Simulation summary

According to r2SCAN, a neutral Zn vacancy (site 1 of 2) in Cs2Zn3S4 (Ibam) (36-atom cell) has a total spin moment per cell of 2 μB and a maximum spin magnetic moment on a single atom of 0.294 μB.